Compound & Symmetry & Functional & Density of states at the Fermi energy [per eV per atom] \\
\hline
GaRuLa & Pnma, #62 & r2SCAN meta-GGA & 0.56 \\
CaRuO3 & P6322 & r2SCAN meta-GGA & 0.28 \\
Pd$_2$BaSi$_2$ & Cmcm, #63 & r2SCAN meta-GGA & 0.27 \\
Al$_3$ZrHf$_5$ & P6$_3$/mcm, #193 & r2SCAN meta-GGA & 0.79 \\